Computed values

r2SCAN gives MgZr2H6 (R-3m) a cell volume V (hexagonal axes) of 243.0 Å³, a number of formula units Z of 3 and a volume per atom of 9.000 Å³.
PBE predicts that AlB$_{2}$N$_{3}$ (I-4m2) has a conventional cell volume of 88.75 Å³ and a number of atoms in the cell of 12.
MACE-MPA-0+D3(BJ) (machine-learned potential) gives K$_{2}$NaSbO$_{4}$ (I-4) a volume of the unit cell (Z = 2) of 292.2 Å³.
MACE-MPA-0 (machine-learned potential) gives Fe$_{2}$Pd$_{8}$Au (C2/m) a cell volume of 334.4 Å³ and a number of atoms in the cell of 22.
r2SCAN gives Ba$_{4}$Ir$_{3}$Ag (Pm) a volume of the unit cell of 247.4 Å³ and a number of atoms in the cell of 8.
r2SCAN gives Ag$_{2}$Zn$_{3}$Ga$_{3}$ (R32) a volume of the conventional unit cell (hexagonal axes, Z = 3) of 385.7 Å³ and a volume per atom of 16.07 Å³.
r2SCAN+D3(BJ) predicts that In$_{4}$O$_{4}$I$_{3}$Br (Cm) has a volume of the unit cell of 555.4 Å³ and a number of formula units Z of 2.
PBEsol gives CuO (F-43m) a unit-cell volume of 88.50 Å³ and a number of atoms in the cell of 8.